Simulation summary

Formula; Symmetry; Method; Optical absorption per unit volume of a small spherical particle in water between 400 and 700 nm [μm²/μm³]; Optical absorption per unit volume of a small spherical particle in water between 700 and 1350 nm [μm²/μm³]
hexagonal Ta3SnC2; P63/mmc, hexagonal; DFT (r2SCAN); 15; 3.8